When Ca3Ga (Fm-3m, cubic) is calculated with LDA, the cell volume is 440.5 Å³ and the number of formula units Z is 4.
When Ga2Al2As3Bi (Fmm2) is calculated with WC, the cell volume (Z = 4) is 805.9 Å³ and the volume per atom is 25.19 Å³.
When Sc3CuGa3Ge2 (P-62m, hexagonal) is calculated with MACE-MPA-0 (machine-learned potential), the cell volume (9 atoms) is 155.8 Å³ and the volume per atom is 17.31 Å³.
When SrIrRhS6 (P312) is calculated with HISS (remark: doubtful: it relaxed to a cell whose proportions differ from the given one's by over 8%), the cell volume (9 atoms) is 176.0 Å³.